Simulation summary

Formula, Symmetry, Functional, Result
CuZr2N3, P2/c, DFT (r2SCAN), mean atomic volume 13.0 Å^3/atom
Ce4O3Cl4, Pmm2, r2SCAN+U, hull distance 0.0 meV atom⁻¹; theoretical density 5.51 g/cc